First-principles data

According to r2SCAN meta-GGA, Nb at infinite dilution in D022 titanium trialuminide (remark: it replaces Ti) has an enthalpy of solution at saturation of 0.01 eV and a ΔV of 0.5 Å³ per solute atom.
According to r2SCAN meta-GGA, Si at infinite dilution in Sn2Mg4Sr (P4_2/mnm, No. 136) (remark: it replaces Sn) has an enthalpy of solution at saturation of 0.35 eV and a ΔV of -13.2 Å³ per solute atom.
According to r2SCAN meta-GGA, a dilute Al solute in RuIr3O8 (Immm) (remark: it replaces Ru) has an enthalpy of solution at saturation of 0.31 eV and a ΔV of -4.6 Å³ per solute atom.
According to r2SCAN meta-GGA, Si at infinite dilution in fluorite-type purple plague (remark: it replaces Au) has an enthalpy of solution at saturation of -0.18 eV and a ΔV of -2.6 Å³ per solute atom.